| compound | space group | functional | onset of interband transitions [eV] | absorptance averaged over the solar spectrum in the opaque limit [%] | visible light transmittance of a 10 nm film [%] | width of the energy range where the principal components of Re ε differ in sign [eV] | average interband ε₂ between 800 and 2500 nm |
|---|---|---|---|---|---|---|---|
| mercury cadmium oxide (HgCd₅O₆) | C2/m, #12 | r2SCAN meta-GGA | 1.52 | 79 | 69 | 0.00 | 0.19 |